Simulation summary

Task: estimate the DFT-HSE06 result for monoclinic CaMnCl6 (C2, No. 5).
Answer: largest absolute integrated magnetization in any Mn atomic sphere 3.18 μB

Task: estimate the DFT-HSE06 result for monoclinic Ca2CrF6 (P21/c, No. 14).
Answer: largest absolute integrated magnetization in any Cr atomic sphere 3.14 μB

Q: What does DFT-HSE06 give for monoclinic CsMo3O9 (C2/m, No. 12)?
A: The largest absolute integrated magnetization in any Mo atomic sphere is 0.10 μB.